{"compound": "cobalt metagermanate", "space_group": "C2/c, no. 15", "system": "(130) facet", "method": "DFT (r2SCAN)", "surface energy [J/m²]": 1.1}
{"compound": "wurtzite gallium arsenide", "space_group": "P63mc, no. 186", "system": "electron carriers", "method": "HSE06 + SOC", "Seebeck coefficient at 300 K (doping 1e+18 per cm³) [μV/K]": -219, "Seebeck coefficient at 300 K (doping 1e+19 per cm³) [μV/K]": -118, "Seebeck coefficient at 300 K (doping 1e+20 per cm³) [μV/K]": -68}